Computed values

Task: estimate the SOGGA result for NbAu$_2$ (space group Cmcm, no. 63) (remark: doubtful: it includes the strain energy of another functional's geometry).
Answer: formation energy -0.1 eV per atom

Task: estimate the r2SCAN+rVV10 result for Rb$_2$PuI$_6$ (space group P$\bar{1}$, no. 2).
Answer: electron effective mass for density of states calculations 7.1 m_0, effective conduction band density of states (300 K) 4.7e+20 cm^-3, spacing of the two lowest conduction bands in the spin channel of the CBM 0.12 eV, m$_h$ 1.9 m_0, m*$_{DOS}$,h 5.5 m_0 and effective density of states at the valence band edge at 300 K 3.2e+20 cm^-3

Q: What does PET-OMat-S (machine-learned potential) give for GaAl$_2$BP$_4$ (space group R3m, no. 160) (+2.4% biaxial strain in the (0001) plane)?
A: The volume per atom is 19 Å³ per atom.

Q: What does r2SCAN+rVV10 give for RuSe$_2$ (space group C2/m, no. 12)?
A: The interband absorption onset energy is 0.44 eV, the fraction of incident sunlight absorbed by an opaque specimen is 54 %, the luminous transmittance of a 10 nm thick film is 22 %, the width of the hyperbolic region is 0.00 eV and the mean imaginary part of the interband dielectric function from 800 to 2500 nm is 12.

Q: What does r²SCAN give for CaCu$_3$PdZn$_2$ (space group Fmm2, no. 42) (+1.6% biaxial strain in the (001) plane)?
A: The average DOS within approximately ±0.2 eV of the Fermi level is 0.348 states/eV per atom, the energy difference ΔE with respect to the unstrained lattice is 3.848 meV atom⁻¹ and the direction-averaged in-plane stress σ$_{ip}$ (positive for tension) is 2.491 GPa.

Q: What does GGA-PBEsol give for Au$_8$Ge (110) (space group I4/mmm, no. 139) (6.2 Å film)?
A: The work function Φ is 5.2 eV.

Task: estimate the r2SCAN+rVV10 result for Tl$_2$ScNpS$_4$ (space group P2/m, no. 10).
Answer: formation energy -1.5 eV per atom

Q: What does r²SCAN give for SrPd$_4$Ge (space group C2/m, no. 12)?
A: The CIE L* is 77, the CIE 1976 a* coordinate is 2, the b* is 3 and the CIE 1976 a,b chroma is 4.

Task: estimate the r2SCAN0 result for ordered In$_{0.5}$Al$_{0.5}$As$_{0.5}$Sb$_{0.5}$ (space group Pmm2, no. 25) (-2.4% biaxial strain in the (100) plane).
Answer: theoretical E$_g$ 1.9 eV

Q: What does r²SCAN give for the (11-1) surface of La3Mg4Cd4Hf2Ta3O24 (space group P1)?
A: The specific surface energy is 1.4 J/m².

Task: estimate the r²SCAN result for Mg$_6$Cd$_2$Ga (space group P$\bar{6}$2m, no. 189).
Answer: unscreened Drude plasma energy 5.48 eV, minimum principal-axis bare plasma energy ħω_p,min 4.99 eV, energy of the lowest plasmon mode 10.82 eV, plasmonic FOM (−Re ε/Im ε) at 633 nm 1.2, fraction of incident sunlight absorbed by an opaque specimen 20 % and luminous transmittance of a 10 nm thick film 14 %

Task: estimate the r²SCAN result for ScFeCo2 (space group R-3m) (remark: metallic, and in good metals electrons carry most of the heat).
Answer: Pugh's ductility index (B/G) 2.62, v$_l$ 5.75 km/s, S-wave velocity V$_S$ 2.89 km/s, mean sound speed 3.24 km/s, Debye temp. 405 K and glass limit of κ$_{lat}$ 1.1 W/m-K